First-principles data

Compound; Space group; Case; Functional; V/N [A^3/atom]
Ag3Hg2In3Te8; P-4; -; r2SCAN+rVV10; 33.8
ReEuN3; C2/c; -; r2SCAN meta-GGA; 15.8
CsCl-type AlIr; -; biaxially strained by +1.5% in the (111) plane; r2SCAN+rVV10; 13.6
Co3GeAl2; P4/mmm; -; HSEsol; 11.2